First-principles data

We ran DFT-r2SCAN on sodium thioarsenate (Na$_3$AsS$_4$) in R3c, No. 161 and found that its net moment is 0.00 μB per formula unit.

We ran DFT-PBE on NbRh in Pmma and found that its total magnetic moment is 0.00 μB per formula unit.

When In$_3$GaO$_6$ in R3, No. 146 is calculated with DFT-r2SCAN, the total spin moment is 0.00 μB per formula unit.

We ran DFT-r2SCAN on corundum-type titanium(III) oxide in R$\bar{3}$c, No. 167 and found that its magnetic moment per formula unit is 0.00 μB.

When NaAg3Ni2O6 in R-3c is calculated with DFT-r2SCAN, the net moment per formula unit is 0.00 μB.

When Pm$_2$Eu in I4/mmm, No. 139 is calculated with DFT-r2SCAN (remark: 4f moments left out), the total magnetic moment is 7.22 μB/formula unit.

We ran DFT-r2SCAN on InAl$_3$O$_6$ in R$\bar{3}$, No. 148 and found that its net magnetic moment per formula unit is 0.00 μB.

We ran r²SCAN+rVV10 on LiBeP in P4/nmm, No. 129 and found that its net moment is 0.00 μB/formula unit.

We ran r²SCAN+rVV10 on Na5InS4 in P21212 and found that its total magnetic moment per formula unit is 0.00 μB.

We ran DFT-r2SCAN on Pd$_2$B in Pnnm, No. 58 and found that its total magnetic moment is 0.00 μB/formula unit.

When InWO$_3$ in C2/m, No. 12 is calculated with DFT-r2SCAN, the net magnetic moment is 0.00 μB/formula unit.

We ran DFT-PBE on Nb3Co8NiGa4 in Pm-3m (remark: another spin order may be lower) and found that its total magnetic moment per formula unit is 7.70 μB.

When aluminum phosphate (AlPO$_4$) in P$\bar{6}$, No. 174 is calculated with DFT-r2SCAN, the magnetic moment is 0.00 μB per formula unit.

When La$_5$Tl$_3$ in I4/mcm, No. 140 is calculated with DFT-PBE, the net magnetic moment per formula unit is 0.00 μB.

We ran r²SCAN+D3 on SbAs3Te6 in Pm and found that its net magnetic moment is 0.00 μB/formula unit.

We ran DFT-r2SCAN on BeZr$_3$N$_4$ in R3m, No. 160 and found that its magnetic moment is 0.00 μB/formula unit.